DFT results

Compound & Symmetry & System & Functional & E$_{surf}$ [J/m2] \\
\hline
Cd$_{3}$MgS$_{2}$Te$_{2}$ (010) surface & Cm, no. 8 & 6.5 Å film & DFT-PBEsol & 0.38 \\